crystal & symmetry & method & remark & total magnetic moment [μB per formula unit] \\
\hline
K2HgSnS4 & I-42m & r²SCAN+rVV10 & - & 0.00 \\
Y2TeSe2 & C2/m & DFT-HSE06 & - & 0.00 \\
KU2Se6 & No. 71 & PBEsol+SOC & - & 2.70 \\
K2LiOs2O6 & R-3 & DFT (LDA) & another spin order may be lower & 0.97 \\